Computed values

* strontium zirconium nitride (SrZrN2) (R-3m): r²SCAN unsigned quadrupole coupling constant (QCC) of Zr 16.3 MHz, highest NQR transition frequency for Zr 4.89 MHz, zz component of the N electric-field-gradient tensor in its principal axis system 0.192 ×10²¹ V/m², nitrogen electric field gradient (EFG) asymmetry parameter 0.00, unsigned quadrupole coupling constant (QCC) of N 0.095 MHz, highest NQR transition frequency for N 0.071 MHz
* nickel manganese telluride (NiMn2Te6) (P-31m): r2SCAN+rVV10 unsigned quadrupole coupling constant (QCC) of Mn 8.98 MHz, highest NQR transition frequency for Mn 2.69 MHz, zz component of the Te electric-field-gradient tensor in its principal axis system 12.8 ×10²¹ V/m², tellurium electric field gradient (EFG) asymmetry parameter 0.34
* sodium barium rhodium oxide (NaBa3RhO6) (R-3c): r²SCAN unsigned quadrupole coupling constant (QCC) of O 5.70 MHz, highest NQR transition frequency for O 1.65 MHz
* potassium sodium manganese fluoride (K2NaMnF6) (I4/mmm): r2SCAN+U unsigned quadrupole coupling constant (QCC) of Na 1.54 MHz, highest NQR transition frequency for Na 0.771 MHz, zz component of the Mn electric-field-gradient tensor in its principal axis system -9.13 ×10²¹ V/m², manganese electric field gradient (EFG) asymmetry parameter 0.00, unsigned quadrupole coupling constant (QCC) of Mn 72.8 MHz, highest NQR transition frequency for Mn 21.8 MHz
* intermetallic BaMg4Zn (Pmma): r²SCAN unsigned quadrupole coupling constant (QCC) of Zn 6.15 MHz, highest NQR transition frequency for Zn 1.65 MHz
* RbKMg2H6 (P4/mmm): r²SCAN unsigned quadrupole coupling constant (QCC) of K 0.045 MHz, highest NQR transition frequency for K 0.023 MHz, zz component of the Mg electric-field-gradient tensor in its principal axis system -0.011 ×10²¹ V/m², magnesium electric field gradient (EFG) asymmetry parameter 0.00, unsigned quadrupole coupling constant (QCC) of Mg 0.055 MHz, highest NQR transition frequency for Mg 0.016 MHz
* strontium titanium niobium oxide (SrTi2Nb2O6) (P4/mmm): r2SCAN+U unsigned quadrupole coupling constant (QCC) of Ti 32.0 MHz, highest NQR transition frequency for Ti 6.86 MHz, zz component of the Nb electric-field-gradient tensor in its principal axis system -5.75 ×10²¹ V/m², niobium electric field gradient (EFG) asymmetry parameter 0.38, unsigned quadrupole coupling constant (QCC) of Nb 44.5 MHz, highest NQR transition frequency for Nb 7.32 MHz
* intermetallic Ti4TaAl3 (P4/mmm): r²SCAN unsigned quadrupole coupling constant (QCC) of Ta 742 MHz, highest NQR transition frequency for Ta 159 MHz